r²SCAN gives Ti2Mo2C3 in C2/m a density of 6.78 g/cm³, an energy above competing phases of 35 meV/atom, a cohesive energy of 6.83 eV/atom and a states at Fermi level of 0.35 per eV per atom.

r²SCAN predicts that monoclinic Lu2O3 in C2/m, No. 12 has a net moment of 0.00 μB/atom.

r²SCAN predicts that MgGa3 in I4/mmm, No. 139 has a permittivity at 633 nm (ε1) of -53 and a permittivity at 633 nm (ε2) of 31.

r2SCAN+rVV10 predicts that CaZnAsCl in R-3m, No. 166 has an energy above hull of 17 meV/atom, a cohesive energy of 3.60 eV/atom and a density of 3.89 g/cm³.